Simulation summary

Q: What does r²SCAN+SOC give for orthorhombic ordered KI$_{0.75}$Cl$_{0.25}$ (space group Cmmm)?
A: The VB spin splitting is 0.00 meV, the k-linear spin-splitting coefficient of the valence band is 0.00 eV Å, the conduction-electron spin splitting is 0.00 meV and the spin-splitting parameter α of the conduction band is 0.00 eV Å.